Computed values

According to PBEsol, Ag8PdZnAl2 (Cm) (close pair) (remark: doubtful) has a defect–defect interaction energy (negative if attractive) of -0.022 eV.
According to HSE06, Cu11LiPt4 (No. 40) (well-separated dopants) (remark: doubtful: it includes the strain energy of another functional's geometry) has a defect–defect interaction energy (negative if attractive) of 0.002 eV.
At the PET-MAD-S 1.6 (machine-learned potential) level, CaSb7Te6 (R3m) (far pair) shows a defect–defect interaction energy (negative if attractive) of 1.839 eV.
At the r2SCAN level, LuCa5Sr3As6 (No. 157) (middle pair) shows a defect–defect interaction energy (negative if attractive) of 0.097 eV.
At the MACE-MPA-0 (machine-learned potential) level, Co6Ir5NiW4 (No. 36) (well-separated dopants) shows a defect–defect interaction energy (negative if attractive) of -0.065 eV.
According to HSE06, Mo4VTi7Zr4 (No. 107) (small pair separation) (remark: doubtful: it includes the strain energy of another functional's geometry) has a defect–defect interaction energy (negative if attractive) of 0.274 eV.